{"compound": "Br2 Cl1 O1 Ta1", "space_group": "C2/m, No. 12", "method": "r2SCAN+rVV10", "average Ta vibrational frequency ωav [cm^-1]": 151, "average O vibrational frequency ωav [cm^-1]": 426, "average Br vibrational frequency ωav [cm^-1]": 122, "average Cl vibrational frequency ωav [cm^-1]": 189}